First-principles data

r²SCAN predicts that LaPd6Cu6 (Immm) has an E above hull of 0.0 meV/atom, a crystal binding energy relative to isolated atoms of 4.33 eV atom⁻¹, an electronic density of states at the Fermi level N(E_F) of 0.30 per eV per atom, a band value of the electronic specific heat coefficient of 9.1 mJ/(mol K²) and a D_calc of 10.14 g/cm3.
r²SCAN predicts that BaIr6In12 (R-3m) has an E above hull of 35 meV/atom, a crystal binding energy relative to isolated atoms of 4.17 eV atom⁻¹, an electronic density of states at the Fermi level N(E_F) of 0.35 per eV per atom, a band value of the electronic specific heat coefficient of 15.6 mJ/(mol K²), a D_calc of 10.61 g/cm3 and a heat of formation with spin-orbit effects included of -0.288 eV atom⁻¹.